Computed values

## Co11ZnGa24 (space group I4/mmm), isolated Zn solute atom
r2SCAN meta-GGA results
remark: with the Zn on Ga
dopant solution energy: -0.18 eV
dopant solution enthalpy ΔH_sol at the solid solubility limit: -0.09 eV
volume change per dopant atom: -0.3 Å3
dopant–vacancy binding energy: -0.09 eV